Computed values

Lu2La2N3F3 in Pm by DFT (PBEsol) => volume of the conventional unit cell (Z = 1) 154.1 Å³